Calculated properties

PbPd on a-Al₂O₃; DFT-r2SCAN (remark: a learned potential made the glass); work function of the separated electrode: 3.96 eV; work of separation with slabs frozen at the interface geometry: 0.239 J/m2
largely disordered Ti₃Ni on a-HfO₂, with 7 O/nm² at the interface; DFT-r2SCAN (remark: a learned potential made the glass); work function of the separated electrode: 3.794 eV
crystalline MoNb on a-Al₂O₃, with 7 O/nm² at the interface; DFT-r2SCAN (remark: a learned potential made the glass); work function of the separated electrode: 4.959 eV; work of separation with slabs frozen at the interface geometry: 1.825 J/m2
crystalline NbRu on a-HfO₂; DFT-r2SCAN (remark: a learned potential made the glass); work function of the separated electrode: 4.113 eV; work of separation with slabs frozen at the interface geometry: 3.172 J/m2
crystalline Cu3Pd on amorphous Al2O3 with 7 O/nm² between them; DFT-r2SCAN (remark: a learned potential made the glass); work function of the separated electrode: 5.957 eV; work of separation with slabs frozen at the interface geometry: 2.353 J/m2
crystalline OsPt on amorphous HfO2; DFT-r2SCAN (remark: a learned potential made the glass); work function of the separated electrode: 5.511 eV; work of separation with slabs frozen at the interface geometry: 1.693 J/m2
Ni₃Ga on a-ZrO₂; DFT-r2SCAN (remark: a learned potential made the glass); work function of the separated electrode: 4.361 eV; work of separation with slabs frozen at the interface geometry: 1.503 J/m2